Calculated properties

SnGe3Te4 [Pmn21] by r2SCAN + spin-orbit coupling (remark: The undoped crystal's own electrons and holes change the coefficient by 10 μV/K or more up to 10¹⁸ per cm³ at 600 K and up to 10¹⁹ at 900 K, and the second set's often at heavier doping and lower temperature too. Those values hang on the gap, and on giving electrons and holes the same relaxation time. r2SCAN usually makes a gap too narrow. HSE06 gives these bands a gap of 0.64 eV) -> Seebeck coefficient along c at zero doping and T = 300 K 115 uV/K, Seebeck coefficient along c at zero doping and T = 600 K 101 uV/K, Seebeck coefficient along c at zero doping and T = 900 K 77 uV/K
4H(b)-TaSe2, uniaxially strained by -2.4% along [11-20] by r2SCAN+D3(BJ) -> theoretical bandgap 0.00 eV [measured: unstrained TaSe2 (2H, P63/mmc): band gap 0 eV (a metal, no gap)]
tetragonal La2SnSe [No. 141], (100)-oriented surface by r2SCAN+rVV10 -> specific surface energy 0.72 J/m²
Ca2Hf7O16 [R-3], Cl on O's site, site 18f at 0.01 0.29 0.96 by r2SCAN with HSE06 band edges -> number of unpaired electrons (q = +1) 0.00, number of unpaired electrons (q = 0) 1, number of unpaired electrons (q = -1) 0.00
tetragonal Li3Be2(PO4)F4 [No. 81] by DFT-r2SCAN -> crystallographic density D_x 2.47 g/cm^3, energy relative to the most stable decomposition products 42 meV per atom, cohesion energy 5.16 eV atom⁻¹
cubic Rb8Ga5H15 [No. 203] by DFT-r2SCAN -> Ga–H nearest-neighbor distance 1.63 angstrom, nearest-neighbour spacing d(Ga–Ga) 2.46 angstrom, Rb–H nearest-neighbor distance 2.85 angstrom
tetragonal Ba3BiSnO4 [No. 129] by DFT-r2SCAN -> mean atomic volume 21.6 Å³ per atom
CaZr2Mo [P4/mmm] by TM -> mean atomic volume 24.6 Å³ per atom
cubic RaZrO3 [No. 221] by DFT-r2SCAN -> shear modulus μ 100 GPa, E 248 GPa
Ca4P6O19 [P-1] by DFT-r2SCAN -> electronic contribution to the dielectric constant 2.59, ionic dielectric constant ε_ion 5.49, RI 1.61, birefringence Δn 0.013, below-bandgap Fresnel reflectance 0.054, high-frequency polarizability α_∞ 30.8 Å³ per formula unit
amorphous Hf91La9 oxynitride with 50% N by r2SCAN+rVV10 (remark: a learned potential made the glass) -> dens. 9.835 g/cm^3, E 158 GPa, average coordination number of the cations 6.02, bond length (mean) 2.182 angstrom, energy of formation from the elements -2.69 eV atom⁻¹
tetragonal Li2CaPaF8 [No. 82] by DFT-r2SCAN -> magnitude of the Pa spin magnetic moment with spin-orbit coupling 0.75 μB, total spin moment M_spin with spin–orbit coupling (SOC) 0.93 μB per formula unit
PbUSn2S6 [R3] by r2SCAN+rVV10 -> mean atomic volume 26.4 Å³ per atom
rhombohedral ScGaMgO4 [No. 160], Ag incorporated on the Mg sublattice, substituted fraction x = 1/4 by DFT (LDA) -> theoretical largest gap near E_F 1.577 eV, theoretical E_LUMO − E_HOMO 0.000 eV
trigonal In4P2AsSb [No. 156] by optPBE-vdW -> B_0 47 GPa
monoclinic Mn3Ta2O8 [No. 15], temperature: 300 by Boltzmann equation in r2SCAN+U -> mean fractional phonon linewidth ⟨Γ/ω⟩ at T = 300 K from r²SCAN+U 2.6 %, relative contribution of phonon coherences to the lattice thermal conductivity at 300 K (BTE, r2SCAN+U) 15.69 %